* BaP2O6 [P212121], electrons: r2SCAN + spin-orbit coupling thermoelectric power at 600 K and a carrier density of 1e+18 cm⁻³ -493 μV/K, thermoelectric power at 600 K and a carrier density of 1e+19 cm⁻³ -297 μV/K, thermoelectric power at 600 K and a carrier density of 1e+20 cm⁻³ -124 μV/K
* Cs$_2$AgBiCl$_6$ double perovskite [Fm-3m], positive charge carriers (holes): r2SCAN + spin-orbit coupling thermoelectric power at 600 K and a carrier density of 1e+18 cm⁻³ 620 μV/K, thermoelectric power at 600 K and a carrier density of 1e+19 cm⁻³ 423 μV/K, thermoelectric power at 600 K and a carrier density of 1e+20 cm⁻³ 232 μV/K, thermoelectric power at 600 K and a carrier density of 1e+21 cm⁻³ 60 μV/K
* Rb$_3$(B$_{12}$H$_{12}$)Cl [R-3m], positive charge carriers (holes): r2SCAN + spin-orbit coupling (remark: The holes are so heavy that they may hop rather than move in bands, which the calculation assumes) thermoelectric power at 600 K and a carrier density of 1e+18 cm⁻³ 806 μV/K, thermoelectric power at 600 K and a carrier density of 1e+19 cm⁻³ 608 μV/K, thermoelectric power at 600 K and a carrier density of 1e+20 cm⁻³ 409 μV/K, thermoelectric power at 600 K and a carrier density of 1e+21 cm⁻³ 210 μV/K
* MgAuO2 [Cmmm], electrons: r2SCAN + spin-orbit coupling (remark: The undoped crystal's own electrons and holes change the coefficient by 10 μV/K or more up to 10²¹ per cm³ at 300 K, up to 10²¹ at 600 K and up to 10²¹ at 900 K, and the second set's often at heavier doping and lower temperature too. Those values, of which some even have their sign reversed, hang on the overlap, and on giving electrons and holes the same relaxation time. r2SCAN can close a real gap. HSE06 gives these bands a gap of 0.37 eV) thermoelectric power at 600 K and a carrier density of 1e+18 cm⁻³ 1 μV/K, thermoelectric power at 600 K and a carrier density of 1e+19 cm⁻³ 0 μV/K, thermoelectric power at 600 K and a carrier density of 1e+20 cm⁻³ -7 μV/K, thermoelectric power at 600 K and a carrier density of 1e+21 cm⁻³ -48 μV/K
* CaSeO$_4$ [Cmce], CB electrons: r2SCAN + spin-orbit coupling thermoelectric power at 600 K and a carrier density of 1e+18 cm⁻³ -514 μV/K, thermoelectric power at 600 K and a carrier density of 1e+19 cm⁻³ -318 μV/K, thermoelectric power at 600 K and a carrier density of 1e+20 cm⁻³ -140 μV/K
* BaZn$_2$(BO$_3$)$_2$ [P2$_1$2$_1$2$_1$], CB electrons: r2SCAN + spin-orbit coupling thermoelectric power at 600 K and a carrier density of 1e+18 cm⁻³ -489 μV/K, thermoelectric power at 600 K and a carrier density of 1e+19 cm⁻³ -293 μV/K, thermoelectric power at 600 K and a carrier density of 1e+20 cm⁻³ -122 μV/K
* Bi$_2$Mg$_4$O$_9$ [P-3c1], CB electrons: r2SCAN + spin-orbit coupling thermoelectric power at 600 K and a carrier density of 1e+18 cm⁻³ -446 μV/K, thermoelectric power at 600 K and a carrier density of 1e+19 cm⁻³ -254 μV/K
* ZnAl$_2$SeS$_3$ [P1], positive charge carriers (holes): HSE06 + spin-orbit coupling thermoelectric power at 600 K and a carrier density of 1e+18 cm⁻³ 739 μV/K, thermoelectric power at 600 K and a carrier density of 1e+19 cm⁻³ 541 μV/K, thermoelectric power at 600 K and a carrier density of 1e+20 cm⁻³ 345 μV/K, thermoelectric power at 600 K and a carrier density of 1e+21 cm⁻³ 161 μV/K
* Ba$_2$CaO$_3$ [P-3m1], CB electrons: HSE06 + spin-orbit coupling thermoelectric power at 600 K and a carrier density of 1e+18 cm⁻³ -611 μV/K, thermoelectric power at 600 K and a carrier density of 1e+19 cm⁻³ -413 μV/K, thermoelectric power at 600 K and a carrier density of 1e+20 cm⁻³ -222 μV/K, thermoelectric power at 600 K and a carrier density of 1e+21 cm⁻³ -71 μV/K
* ordered Hf$_{0.75}$Zr$_{0.25}$O$_2$ [P1], positive charge carriers (holes): r2SCAN + spin-orbit coupling thermoelectric power at 600 K and a carrier density of 1e+18 cm⁻³ 766 μV/K, thermoelectric power at 600 K and a carrier density of 1e+19 cm⁻³ 568 μV/K, thermoelectric power at 600 K and a carrier density of 1e+20 cm⁻³ 373 μV/K, thermoelectric power at 600 K and a carrier density of 1e+21 cm⁻³ 198 μV/K
* Na$_2$MgSi$_5$O$_{12}$ pyroxene, positive charge carriers (holes): HSE06 + spin-orbit coupling (remark: The holes are so heavy that they may hop rather than move in bands, which the calculation assumes) thermoelectric power at 600 K and a carrier density of 1e+18 cm⁻³ 825 μV/K, thermoelectric power at 600 K and a carrier density of 1e+19 cm⁻³ 627 μV/K, thermoelectric power at 600 K and a carrier density of 1e+20 cm⁻³ 429 μV/K, thermoelectric power at 600 K and a carrier density of 1e+21 cm⁻³ 233 μV/K
* Tl$_3$TaS$_4$ [I-43m], positive charge carriers (holes): r2SCAN + spin-orbit coupling thermoelectric power at 600 K and a carrier density of 1e+18 cm⁻³ 753 μV/K, thermoelectric power at 600 K and a carrier density of 1e+19 cm⁻³ 555 μV/K, thermoelectric power at 600 K and a carrier density of 1e+20 cm⁻³ 357 μV/K, thermoelectric power at 600 K and a carrier density of 1e+21 cm⁻³ 165 μV/K
* CsSn2Br5 [I4/mcm], holes: r2SCAN + spin-orbit coupling thermoelectric power at 600 K and a carrier density of 1e+18 cm⁻³ 769 μV/K, thermoelectric power at 600 K and a carrier density of 1e+19 cm⁻³ 571 μV/K, thermoelectric power at 600 K and a carrier density of 1e+20 cm⁻³ 372 μV/K, thermoelectric power at 600 K and a carrier density of 1e+21 cm⁻³ 174 μV/K
* LaScGeO$_5$ [C2/c], positive charge carriers (holes): HSE06 + spin-orbit coupling thermoelectric power at 600 K and a carrier density of 1e+18 cm⁻³ 814 μV/K, thermoelectric power at 600 K and a carrier density of 1e+19 cm⁻³ 616 μV/K, thermoelectric power at 600 K and a carrier density of 1e+20 cm⁻³ 419 μV/K, thermoelectric power at 600 K and a carrier density of 1e+21 cm⁻³ 235 μV/K
* ordered PtCd$_{0.5}$Zn$_{0.5}$ [P4/mmm], CB electrons: r2SCAN + spin-orbit coupling (remark: The undoped crystal's own electrons and holes change the coefficient by 10 μV/K or more up to 10²¹ per cm³ at 300 K, up to 10²¹ at 600 K and up to 10²¹ at 900 K, and the second set's often at heavier doping and lower temperature too. Those values hang on the overlap, and on giving electrons and holes the same relaxation time) thermoelectric power at 600 K and a carrier density of 1e+18 cm⁻³ 0 μV/K, thermoelectric power at 600 K and a carrier density of 1e+19 cm⁻³ 0 μV/K, thermoelectric power at 600 K and a carrier density of 1e+20 cm⁻³ 0 μV/K, thermoelectric power at 600 K and a carrier density of 1e+21 cm⁻³ 0 μV/K
* SrRh$_2$(P$_2$O$_7$)$_2$ [P-1], CB electrons: HSE06 + spin-orbit coupling thermoelectric power at 600 K and a carrier density of 1e+18 cm⁻³ -721 μV/K, thermoelectric power at 600 K and a carrier density of 1e+19 cm⁻³ -523 μV/K, thermoelectric power at 600 K and a carrier density of 1e+20 cm⁻³ -327 μV/K, thermoelectric power at 600 K and a carrier density of 1e+21 cm⁻³ -142 μV/K
* CaZrV2O8 [I-4m2], holes: HSE06 + spin-orbit coupling thermoelectric power at 600 K and a carrier density of 1e+18 cm⁻³ 802 μV/K, thermoelectric power at 600 K and a carrier density of 1e+19 cm⁻³ 604 μV/K, thermoelectric power at 600 K and a carrier density of 1e+20 cm⁻³ 406 μV/K, thermoelectric power at 600 K and a carrier density of 1e+21 cm⁻³ 216 μV/K
* cubic TiP$_2$O$_7$ [Pa-3], positive charge carriers (holes): r2SCAN + spin-orbit coupling (remark: The holes are so heavy that they may hop rather than move in bands, which the calculation assumes) thermoelectric power at 600 K and a carrier density of 1e+18 cm⁻³ 836 μV/K, thermoelectric power at 600 K and a carrier density of 1e+19 cm⁻³ 638 μV/K, thermoelectric power at 600 K and a carrier density of 1e+20 cm⁻³ 440 μV/K, thermoelectric power at 600 K and a carrier density of 1e+21 cm⁻³ 240 μV/K
* CaZn$_2$F$_6$ [C2/m], positive charge carriers (holes): r2SCAN + spin-orbit coupling thermoelectric power at 600 K and a carrier density of 1e+18 cm⁻³ 829 μV/K, thermoelectric power at 600 K and a carrier density of 1e+19 cm⁻³ 631 μV/K, thermoelectric power at 600 K and a carrier density of 1e+20 cm⁻³ 433 μV/K, thermoelectric power at 600 K and a carrier density of 1e+21 cm⁻³ 237 μV/K
* WSe$_2$ [P6$_3$mc], CB electrons: HSE06 + spin-orbit coupling thermoelectric power at 600 K and a carrier density of 1e+18 cm⁻³ -661 μV/K, thermoelectric power at 600 K and a carrier density of 1e+19 cm⁻³ -463 μV/K, thermoelectric power at 600 K and a carrier density of 1e+20 cm⁻³ -270 μV/K, thermoelectric power at 600 K and a carrier density of 1e+21 cm⁻³ -124 μV/K
* ZnC$_4$N$_2$H$_4$I$_2$ [P2$_1$/m], CB electrons: HSE06 + spin-orbit coupling thermoelectric power at 600 K and a carrier density of 1e+18 cm⁻³ -730 μV/K, thermoelectric power at 600 K and a carrier density of 1e+19 cm⁻³ -531 μV/K, thermoelectric power at 600 K and a carrier density of 1e+20 cm⁻³ -333 μV/K, thermoelectric power at 600 K and a carrier density of 1e+21 cm⁻³ -134 μV/K
* K$_3$BP$_2$ [C2/c], positive charge carriers (holes): r2SCAN + spin-orbit coupling thermoelectric power at 600 K and a carrier density of 1e+18 cm⁻³ 708 μV/K, thermoelectric power at 600 K and a carrier density of 1e+19 cm⁻³ 510 μV/K, thermoelectric power at 600 K and a carrier density of 1e+20 cm⁻³ 316 μV/K, thermoelectric power at 600 K and a carrier density of 1e+21 cm⁻³ 140 μV/K
* Cu$_2$ZnGeTe$_4$ [I-4], positive charge carriers (holes): HSE06 + spin-orbit coupling thermoelectric power at 600 K and a carrier density of 1e+18 cm⁻³ 222 μV/K, thermoelectric power at 600 K and a carrier density of 1e+19 cm⁻³ 312 μV/K, thermoelectric power at 600 K and a carrier density of 1e+20 cm⁻³ 147 μV/K, thermoelectric power at 600 K and a carrier density of 1e+21 cm⁻³ 55 μV/K
* Li5AlS4 [P21/m], holes: HSE06 + spin-orbit coupling thermoelectric power at 600 K and a carrier density of 1e+18 cm⁻³ 639 μV/K, thermoelectric power at 600 K and a carrier density of 1e+19 cm⁻³ 441 μV/K, thermoelectric power at 600 K and a carrier density of 1e+20 cm⁻³ 248 μV/K, thermoelectric power at 600 K and a carrier density of 1e+21 cm⁻³ 102 μV/K